La$_{3}$Y$_{6}$In$_{9}$Bi$_{2}$Te$_{16}$ [P1, no. 1], middle pair | LDA (remark: doubtful: it includes the strain energy of another functional's geometry) | pair association energy (negative favors association): 0.241 eV